{"compound": "AsCrZr", "space_group": "P-62m", "method": "r²SCAN", "site moments (Zr) [μB]": -0.31, "site moments (Cr) [μB]": 2.81}
{"compound": "Li2MnVSe4", "space_group": "P2/m", "method": "r²SCAN", "site moments (Mn) [μB]": 3.98, "site moments (V) [μB]": 1.87}